Simulation summary

r2SCAN run on MoV2CrO6 (R3) (remark: doubtful; other calculations of this phase find no net moment) finished: magnetic moment = 1.37 μB/formula unit
r2SCAN run on CoMoSi (F-43m) (remark: another spin order may be lower) finished: magnetic moment per formula unit = 0.89 μB
PBEsol run on MnBaSb2 (I4/mmm) finished: total magnetic moment per formula unit = 0.00 μB
PBE+U run on spinel AlFeNiO4 (Imma) finished: net magnetisation = 3.00 μB per formula unit
r2SCAN run on TiZr4SiSb2 (I4/mcm) finished: net moment = 0.00 μB/formula unit
PBEsol run on Mn3LiCsO6 (C2) (remark: another spin order may be lower) finished: magnetic moment per formula unit = 3.00 μB
r2SCAN run on RhZrGe2 (Pbam) finished: net magnetic moment = 0.00 μB per formula unit
r2SCAN run on Ce4Fe3B6 (R-3m) finished: total magnetic moment per formula unit = 0.00 μB